monoclinic MnHPO₃·H₂O (space group Cc) was studied in r²SCAN+U+rVV10, where its conventional cell volume equals 368.3 Å³, its number of atoms in the cell equals 36 and its volume per atom equals 10.23 Å³.
Within HSE, tetragonal AuAg (space group I4₁/amd) is found to have a unit cell volume of 140.8 Å³ and a number of formula units Z of 4.